Simulation summary

* Au$_{2}$YSb [R3m]: r2SCAN bare Drude plasma energy 2.42 eV, smallest eigenvalue of the unscreened plasma frequency tensor 2.10 eV, lowest plasmon energy ħω_pl 11.96 eV, solar absorptance α$_{s}$ (opaque) 46 %, daylight transmission at 10 nm thickness 21 %, width of the hyperbolic region 0.00 eV
* PtScSi [P-62m]: r2SCAN bare Drude plasma energy 3.53 eV, smallest eigenvalue of the unscreened plasma frequency tensor 2.86 eV, lowest plasmon energy ħω_pl 17.18 eV, solar absorptance α$_{s}$ (opaque) 52 %, daylight transmission at 10 nm thickness 33 %, width of the hyperbolic region 0.00 eV
* TiZr$_{2}$N$_{2}$ [C2/m]: r2SCAN bare Drude plasma energy 3.28 eV, smallest eigenvalue of the unscreened plasma frequency tensor 2.47 eV, lowest plasmon energy ħω_pl 14.93 eV, plasmonic quality factor −ε$_{1}$/ε$_{2}$ at 633 nm 0.01, solar absorptance α$_{s}$ (opaque) 44 %, daylight transmission at 10 nm thickness 28 %
* CuTa$_{2}$P [P2$_{1}$/m]: r2SCAN bare Drude plasma energy 2.78 eV, smallest eigenvalue of the unscreened plasma frequency tensor 2.48 eV, lowest plasmon energy ħω_pl 20.57 eV, solar absorptance α$_{s}$ (opaque) 44 %, daylight transmission at 10 nm thickness 21 %, width of the hyperbolic region 0.00 eV
* ZnTa$_{4}$Ge [P4/mcc]: r2SCAN bare Drude plasma energy 3.57 eV, smallest eigenvalue of the unscreened plasma frequency tensor 2.78 eV, lowest plasmon energy ħω_pl 19.83 eV, solar absorptance α$_{s}$ (opaque) 45 %, daylight transmission at 10 nm thickness 18 %, width of the hyperbolic region 0.00 eV
* Cu$_{3}$Mg$_{2}$Ge [R-3m]: r2SCAN bare Drude plasma energy 6.10 eV, smallest eigenvalue of the unscreened plasma frequency tensor 5.99 eV, lowest plasmon energy ħω_pl 15.10 eV, plasmonic quality factor −ε$_{1}$/ε$_{2}$ at 633 nm 0.95, solar absorptance α$_{s}$ (opaque) 29 %, daylight transmission at 10 nm thickness 22 %
* Y$_{3}$GeSe$_{2}$ [Immm]: r2SCAN bare Drude plasma energy 4.04 eV, smallest eigenvalue of the unscreened plasma frequency tensor 3.85 eV, lowest plasmon energy ħω_pl 16.47 eV, solar absorptance α$_{s}$ (opaque) 61 %, daylight transmission at 10 nm thickness 47 %, width of the hyperbolic region 0.00 eV
* Zn$_{5}$Cu$_{6}$Hf [Cmmm]: r2SCAN bare Drude plasma energy 4.87 eV, smallest eigenvalue of the unscreened plasma frequency tensor 3.74 eV, lowest plasmon energy ħω_pl 14.06 eV, plasmonic quality factor −ε$_{1}$/ε$_{2}$ at 633 nm 0.26, solar absorptance α$_{s}$ (opaque) 34 %, daylight transmission at 10 nm thickness 17 %
* Rh$_{2}$LaB$_{2}$N [I4/mmm]: r2SCAN bare Drude plasma energy 4.33 eV, smallest eigenvalue of the unscreened plasma frequency tensor 4.24 eV, solar absorptance α$_{s}$ (opaque) 53 %, daylight transmission at 10 nm thickness 23 %, width of the hyperbolic region 0.00 eV
* Ba2MgAg4Sn3 [P-4m2]: r2SCAN bare Drude plasma energy 3.88 eV, smallest eigenvalue of the unscreened plasma frequency tensor 3.21 eV, lowest plasmon energy ħω_pl 10.49 eV, plasmonic quality factor −ε$_{1}$/ε$_{2}$ at 633 nm 0.36, solar absorptance α$_{s}$ (opaque) 43 %, daylight transmission at 10 nm thickness 37 %
* Ga$_{2}$Ag$_{2}$Ca [P4/nmm]: r2SCAN bare Drude plasma energy 6.32 eV, smallest eigenvalue of the unscreened plasma frequency tensor 5.66 eV, lowest plasmon energy ħω_pl 11.16 eV, plasmonic quality factor −ε$_{1}$/ε$_{2}$ at 633 nm 1.7, solar absorptance α$_{s}$ (opaque) 23 %, daylight transmission at 10 nm thickness 38 %
* Al$_{12}$Pd$_{6}$Ca [R-3m]: r2SCAN bare Drude plasma energy 2.32 eV, smallest eigenvalue of the unscreened plasma frequency tensor 2.26 eV, lowest plasmon energy ħω_pl 16.44 eV, solar absorptance α$_{s}$ (opaque) 40 %, daylight transmission at 10 nm thickness 14 %, width of the hyperbolic region 0.00 eV
* Al$_{4}$IrRhLa$_{2}$ [Amm2]: r2SCAN bare Drude plasma energy 3.62 eV, smallest eigenvalue of the unscreened plasma frequency tensor 3.30 eV, lowest plasmon energy ħω_pl 14.21 eV, plasmonic quality factor −ε$_{1}$/ε$_{2}$ at 633 nm 0.15, solar absorptance α$_{s}$ (opaque) 43 %, daylight transmission at 10 nm thickness 30 %
* Au$_{2}$PdCa [R-3m]: r2SCAN bare Drude plasma energy 4.51 eV, smallest eigenvalue of the unscreened plasma frequency tensor 3.94 eV, lowest plasmon energy ħω_pl 8.96 eV, plasmonic quality factor −ε$_{1}$/ε$_{2}$ at 633 nm 0.45, solar absorptance α$_{s}$ (opaque) 36 %, daylight transmission at 10 nm thickness 31 %
* BaHf2N3 [Immm]: r2SCAN bare Drude plasma energy 3.17 eV, smallest eigenvalue of the unscreened plasma frequency tensor 2.69 eV, lowest plasmon energy ħω_pl 13.22 eV, solar absorptance α$_{s}$ (opaque) 69 %, daylight transmission at 10 nm thickness 70 %, width of the hyperbolic region 0.00 eV
* Pt$_{4}$Y$_{2}$Ge$_{3}$Sb [P-4m2]: r2SCAN bare Drude plasma energy 4.04 eV, smallest eigenvalue of the unscreened plasma frequency tensor 3.57 eV, lowest plasmon energy ħω_pl 15.61 eV, solar absorptance α$_{s}$ (opaque) 46 %, daylight transmission at 10 nm thickness 29 %, width of the hyperbolic region 0.00 eV